Calculations on B19 nitinol (No. 51) with DFT (r2SCAN) yield a conventional cell volume of 53.51 Å³, a number of atoms in the cell of 4 and a volume per atom of 13.38 Å³.

Calculations on InSbS$_{2}$ (No. 8) with r2SCAN+rVV10 yield a unit-cell volume (Z = 2) of 204.8 Å³.

Calculations on ZnHgSSe (No. 156) with DFT (r2SCAN) yield a conventional cell volume (4 atoms) of 97.29 Å³.

Calculations on EuHfS$_{3}$ (No. 62) with PBE+U yield a conventional cell volume of 463.0 Å³ and a number of formula units Z of 4.

Calculations on Ga$_{2}$B$_{2}$As$_{2}$PSb (No. 3) with hybrid DFT (HSE06) yield a volume of the conventional unit cell (Z = 1) of 148.2 Å³.

With DFT (r2SCAN), we obtain for ZrV2C2 (R-3m) a unit cell volume (hexagonal axes) of 177.2 Å³, a number of atoms in the cell of 15 and a volume per atom of 11.81 Å³.

Calculations on Ta$_{6}$W (No. 12) with DFT (r2SCAN) yield a unit-cell volume of 248.7 Å³ and a number of formula units Z of 2.

With r2SCAN+rVV10, we obtain for NbCrC$_{2}$ (No. 123) a cell volume V of 41.43 Å³ and a number of formula units Z of 1.

With DFT (r2SCAN), we obtain for AuAlSe$_{2}$ (No. 122) a volume of the conventional unit cell (Z = 4) of 386.6 Å³.

With DFT (r2SCAN), we obtain for Ba6SiGeO2 (I-42m) a volume of the unit cell of 616.8 Å³, a number of atoms in the cell of 20 and a volume per atom of 30.84 Å³.

With DFT (r2SCAN), we obtain for FeVO$_{3}$ (No. 12) a unit cell volume (Z = 4) of 203.8 Å³.

Calculations on YNbCoAu (No. 38) with DFT (r2SCAN) yield a unit-cell volume of 150.2 Å³, a number of atoms in the cell of 8 and a volume per atom of 18.78 Å³.

Calculations on Ag$_{14}$InSb (No. 38) with DFT (r2SCAN) yield a cell volume (32 atoms) of 582.1 Å³.

With DFT (PBEsol), we obtain for Y5CS5 (C2/m) a conventional cell volume (22 atoms) of 469.3 Å³.

Calculations on CsLiCu$_{2}$Br$_{4}$ (No. 23) with PET-OMat-S+D3(BJ) (machine-learned potential) yield a volume of the conventional unit cell of 487.8 Å³ and a number of formula units Z of 2.

Calculations on Co$_{3}$Pt$_{2}$Ni (No. 156) with SevenNet-l3i5 (machine-learned potential) yield a unit cell volume of 77.79 Å³ and a number of formula units Z of 1.

With r2SCAN+U+rVV10, we obtain for K$_{2}$InMoF$_{6}$ (No. 59) a unit cell volume (20 atoms) of 386.4 Å³.

With DFT (r2SCAN), we obtain for Cd4S3Se (C2/m) a conventional cell volume of 335.2 Å³ and a number of formula units Z of 2.

Calculations on La6GeAs2 (Amm2) with DFT (PBEsol) (remark: doubtful: it relaxed to a cell whose proportions differ from the given one's by over 8%) yield a unit cell volume of 495.6 Å³ and a number of formula units Z of 2.

Calculations on Pb4SSeTe2 (Cm) with DFT (PBEsol) yield a cell volume V (16 atoms) of 480.6 Å³ and a volume per atom of 30.04 Å³.

With DFT (r2SCAN), we obtain for Ti$_{2}$AlN MAX phase a unit cell volume of 104.5 Å³, a number of formula units Z of 2 and a volume per atom of 13.06 Å³.

Calculations on rock-salt lead selenide (No. 225) with DFT (LDA) yield a unit cell volume of 216.3 Å³ and a number of formula units Z of 4.

With DFT (PBEsol), we obtain for CrRuFeAl (No. 216) a volume of the conventional unit cell (16 atoms) of 191.6 Å³.

With MACE-MPA-0 (machine-learned potential), we obtain for Sc$_{2}$HfRu$_{2}$ (No. 164) a unit cell volume of 98.60 Å³, a number of formula units Z of 1 and a volume per atom of 19.72 Å³.

Calculations on calcium titanate (No. 160) with DFT (r2SCAN) yield a volume of the unit cell (hexagonal axes) of 173.6 Å³ and a number of atoms in the cell of 15.

With DFT (r2SCAN), we obtain for In3O2 (R-3m) a volume of the unit cell (hexagonal axes) of 278.8 Å³ and a number of atoms in the cell of 15.

With DFT (r2SCAN), we obtain for Ag$_{2}$Sb$_{2}$S$_{5}$ (No. 2) a conventional cell volume of 221.8 Å³ and a number of atoms in the cell of 9.

Calculations on Hf$_{2}$N$_{2}$O (No. 15) with SevenNet-l3i5 (machine-learned potential) yield a cell volume of 252.5 Å³ and a number of formula units Z of 4.

With DFT (PBEsol), we obtain for MgCu2SnTe4 (I-4) a volume of the unit cell of 468.6 Å³ and a number of atoms in the cell of 16.

With DFT (r2SCAN), we obtain for La$_{2}$Sc$_{3}$LuO$_{9}$ (No. 156) a unit cell volume (Z = 1) of 197.0 Å³ and a volume per atom of 13.13 Å³.

With r2SCANh+SOC, we obtain for cubic CdO2 (Pa-3) a volume of the conventional unit cell (12 atoms) of 148.6 Å³.

Calculations on iron (No. 225) with DFT (PBE) (remark: doubtful) yield a conventional cell volume of 41.48 Å³ and a number of atoms in the cell of 4.